Within r2SCAN meta-GGA, orthorhombic Fe2Ge5Mn4Si in #71 is found to have a density of states N(E) averaged over approximately EF ± 0.4 eV of 0.399 states/eV per atom, a spin polarization near the Fermi level of -13.30 %, a Γ-point frequency of the computational cell's topmost phonon branch of 359.2 cm-1, a highest spin moment of any atom of 2.451 μ_B and a Mn2FeGe3–Mn2FeSi3 mixing energy (Cmmm endmembers as reference) of 15.38 meV atom⁻¹.
Within HSE06 hybrid DFT, monoclinic ordered Ti5Al0.5Ga0.5 in #12 is found to have a density of states N(E) averaged over approximately EF ± 0.4 eV of 0.835 states/eV per atom and a Ti5Al–Ti5Ga mixing energy (Cmmm endmembers as reference) of 0.693 meV atom⁻¹.
Within optB86b-vdW, a substitutional Ca impurity at the Ni site in L12 Ni3Sn (16.7% Ca substitution) is found to have a density of states N(E) averaged over approximately EF ± 0.4 eV of 0.806 states/eV per atom.
n = 3 Ruddlesden-Popper Ba4O10Pb3 was studied in r2SCAN meta-GGA, where its density of states N(E) averaged over approximately EF ± 0.4 eV equals 0.327 states/eV per atom.
Within SCAN+rVV10, MoSi2-type AlCr2 is found to have a density of states N(E) averaged over approximately EF ± 0.4 eV of 0.699 states/eV per atom.
Within r²SCAN+SOC, Li substituting for Ag in AgCu3 in R-3m (25% Li) is found to have a density of states N(E) averaged over approximately EF ± 0.4 eV of 0.283 states/eV per atom.
A neutral Pd antisite on the Ge site (4-fold site) in tetragonal Ge3InLa2Pd4 in #115 (supercell of 30 atoms) was studied in HSE06 hybrid DFT, where its density of states N(E) averaged over approximately EF ± 0.4 eV equals 0.507 states/eV per atom.
A substitutional Co impurity at the Ni site in cubic InNi4Zr in #216 (substitution level 1/16) was studied in HSE06 hybrid DFT, where its density of states N(E) averaged over approximately EF ± 0.4 eV equals 0.569 states/eV per atom.
A neutral Pt antisite on the Mn site in monoclinic MnPt5 in #12 (supercell of 36 atoms) was studied in GGA-PBEsol, where its density of states N(E) averaged over approximately EF ± 0.4 eV equals 1.131 states/eV per atom, its spin polarization near the Fermi level equals 5.26 %, its net spin magnetization integrated over the cell equals 3.931 μ_B and its highest spin moment of any atom equals 3.688 μ_B.
MoTaCN in P31m was studied in LAK, where its density of states N(E) averaged over approximately EF ± 0.4 eV equals 0.168 states/eV per atom.
Within GGA-PBEsol, a neutral Ni interstitial in Ni in R-3m (27-atom cell) (remark: doubtful: it relaxed to a cell whose proportions differ from the given one's by over 8%) is found to have a density of states N(E) averaged over approximately EF ± 0.4 eV of 1.553 states/eV per atom, a spin polarization near the Fermi level of -62.63 %, a net spin magnetization integrated over the cell of 16.99 μ_B and a highest spin moment of any atom of 0.699 μ_B.
Within r2SCAN meta-GGA, trigonal CNTi2 in #164 is found to have a density of states N(E) averaged over approximately EF ± 0.4 eV of 0.275 states/eV per atom.